Task: estimate the DFT-r2SCAN result for In2BiSe3S [C2/m, #12].
Answer: volume of the unit cell 801.9 Å³ and number of formula units Z 4

Q: What does DFT-PBEsol give for Pd5AgS (palladium silver sulfide) [P4/mmm, #123]?
A: The unit cell volume (Z = 1) is 105.1 Å³ and the volume per atom is 15.02 Å³.

Task: estimate the PET-OMat-S (machine-learned potential) result for MnFe7B8 (manganese iron boride) [Cm, #8].
Answer: volume of the conventional unit cell 256.8 Å³ and number of atoms in the cell 32

Task: estimate the DFT-r2SCAN result for SrCa3Ti3VN8 [P21/m, #11].
Answer: unit cell volume 432.0 Å³, number of formula units Z 2 and volume per atom 13.50 Å³

Task: estimate the DFT-r2SCAN result for GdAcIr3Ga [R3m].
Answer: conventional cell volume (hexagonal axes, 18 atoms) 345.4 Å³

Q: What does DFT-r2SCAN give for Sn3PbSe2Te2 [Fmm2]?
A: The unit cell volume is 1004 Å³ and the number of formula units Z is 4.

Q: What does r²SCAN+rVV10 give for Cs4RbCuO2Se [P4/mmm, #123]?
A: The unit cell volume (Z = 1) is 307.8 Å³.

Q: What does DFT-PBEsol give for GaGe [P4/nmm]?
A: The unit cell volume (4 atoms) is 72.77 Å³ and the volume per atom is 18.19 Å³.

Q: What does r²SCAN+rVV10 give for Ga2B2N3As [P3m1]?
A: The volume of the conventional unit cell is 101.4 Å³ and the number of atoms in the cell is 8.

Task: estimate the DFT-r2SCAN result for Na5TlSn3 intermetallic [P21/c, #14].
Answer: unit cell volume 1088 Å³ and number of atoms in the cell 36

Q: What does DFT-PBEsol give for HfZr3O8 [I-42m]?
A: The volume of the unit cell (48 atoms) is 529.1 Å³.

Q: What does r²SCAN+U+rVV10 give for K2AgCuCl6 (potassium silver copper chloride) [C2/m, #12]?
A: The unit-cell volume is 478.4 Å³ and the number of atoms in the cell is 20.

Task: estimate the rVV10 result for CSe2 [Pnma].
Answer: unit cell volume (12 atoms) 338.7 Å³

Task: estimate the GFN1-xTB (tight binding) result for ordered Ge0.75Si0.25 [R3m, #160].
Answer: unit cell volume (hexagonal axes) 284.8 Å³ and number of atoms in the cell 12

Q: What does DFT-r2SCAN give for L12 TiPt3 [Pm-3m, #221]?
A: The volume of the conventional unit cell (4 atoms) is 60.27 Å³.

Task: estimate the DFT-PBEsol result for Co4Pd intermetallic [Immm, #71].
Answer: unit cell volume (10 atoms) 113.8 Å³ and volume per atom 11.38 Å³

Task: estimate the DFT-r2SCAN result for Mg2Rh5SnP2 [P4/mbm].
Answer: volume of the conventional unit cell 302.0 Å³ and number of atoms in the cell 20

Task: estimate the DFT-PBE result for titanium [Fm-3m, #225].
Answer: unit cell volume 69.15 Å³ and number of atoms in the cell 4

Q: What does DFT-PBEsol give for IrCo2PtAl4 intermetallic [R-3m, #166]?
A: The cell volume (hexagonal axes, 24 atoms) is 304.8 Å³ and the volume per atom is 12.70 Å³.

Q: What does SevenNet-l3i5 (machine-learned potential) give for AlSc2InN4 (aluminum scandium indium nitride) [I4/mmm, #139]?
A: The conventional cell volume is 179.1 Å³ and the number of formula units Z is 2.

Q: What does r²SCAN+D4 give for Cs2Au2Zn2Te3Se [Cm, #8]?
A: The volume of the unit cell is 658.9 Å³, the number of atoms in the cell is 20 and the volume per atom is 32.95 Å³.

Q: What does PET-MAD-S 1.6 (machine-learned potential) give for gallium antimonide [I-4m2, #119]?
A: The volume of the unit cell (4 atoms) is 93.75 Å³.

Q: What does DFT-PBEsol give for Sn3SiO8 [C2/m, #12]?
A: The volume of the unit cell is 263.0 Å³, the number of formula units Z is 2 and the volume per atom is 10.96 Å³.

Task: estimate the DFT-PBEsol result for LaAl2GaO6 (lanthanum aluminum gallium oxide) [R3, #146].
Answer: volume of the conventional unit cell (hexagonal axes, 30 atoms) 311.4 Å³ and volume per atom 10.38 Å³